epsilon-Ti2N [P42/mnm]
functional: OFR2
cell volume (6 atoms): 73.06 Å³

ZnHfN [P1]
functional: DFT (r2SCAN)
unit cell volume (78 atoms): 1016 Å³